First-principles data

Cs2Mg2Be3F12 (space group P2_13); r²SCAN; unit cell volume: 1022 Å³; number of formula units Z: 4; volume per atom: 13.45 Å³
NbW2Mo (space group Immm); r²SCAN; unit cell volume (Z = 2): 130.2 Å³
trigonal lithium metaniobate; LAK; unit cell volume (hexagonal axes): 330.1 Å³; number of atoms in the cell: 30
KNaS (space group P4/nmm); vdW-DF; volume of the unit cell: 164.9 Å³; number of atoms in the cell: 6
NbRh2Zn (space group I4/mmm); PET-OMAD-S (machine-learned potential); cell volume (8 atoms): 114.5 Å³
CaRhAl (space group P-62m); r²SCAN+SOC; cell volume V (Z = 3): 170.6 Å³
Fr2TiS3 (space group Cmcm); r²SCAN+rVV10; volume of the unit cell (Z = 4): 765.1 Å³; volume per atom: 31.88 Å³
POF (space group Pna2_1); r²SCAN+rVV10; unit cell volume (Z = 4): 189.6 Å³; volume per atom: 15.80 Å³
cadmium metastannate (CdSnO3) (space group Cm); SevenNet-0 (machine-learned potential); unit-cell volume (Z = 4): 261.0 Å³
AlTeI (space group Pnma); r²SCAN+rVV10; volume of the conventional unit cell: 426.5 Å³; number of atoms in the cell: 12
ZrCd (space group P4/nmm); r²SCAN; volume of the conventional unit cell: 87.28 Å³; number of atoms in the cell: 4
Mn3Fe6Ga3Ge2 (space group Cmcm); r²SCAN; unit cell volume: 759.9 Å³; number of atoms in the cell: 56; volume per atom: 13.57 Å³
YRu (space group Pm-3m); OFR2; volume of the conventional unit cell (2 atoms): 38.28 Å³
Cu2Cd2N (space group P4/mmm); PET-OMat-S (machine-learned potential); unit cell volume: 81.41 Å³; number of atoms in the cell: 5
Ta2GaN (space group P6_3/mmc); r²SCAN; unit cell volume: 109.0 Å³; number of formula units Z: 2
Sc3HfSe5 (space group Cm); r²SCAN+rVV10; volume of the unit cell: 389.5 Å³; number of atoms in the cell: 18